First-principles data

Calculations on ε1-Cu3Ge (Pmmn) (+1.5% biaxial strain in the (001) plane, other dimensions held) with MS0 yield a calculated energy gap of 0.0 eV.
Calculations on tetragonal MgCd2Hg2Se5 (I-4m2) ((001) plane strained biaxially by +1.6%, remaining dimensions unchanged) with MS-PBEl yield a calculated energy gap of 0.3 eV.